Simulation summary

CsAgCdH₄ (cesium silver cadmium hydride) [F4̄3m] by r²SCAN => net magnetic moment 0.0 μB per atom
Li6BeN3 [R-3m] by r²SCAN (remark: the magnetic order is undecided) => net magnetic moment 0.1 μB per atom
Rb2NaCoCl6 [Fm-3m] by PBE => net magnetic moment 0.0 μB per atom
Co5Se4I2 [P-4m2] by r2SCAN+rVV10 => net magnetic moment 0.0 μB per atom
LiPdTe (lithium palladium telluride) [P4/nmm] by r2SCAN+rVV10 => net magnetic moment 0.0 μB per atom
Pt₆S₅Br₂ [Imm2] by HSE06+D3 => net magnetic moment 0.0 μB per atom
Li₆O₂(O₂) [P3̄m1] by r2SCANh => net magnetic moment 0.0 μB per atom
KPt3IrO8 [R-3m] by r²SCAN => net magnetic moment 0.0 μB per atom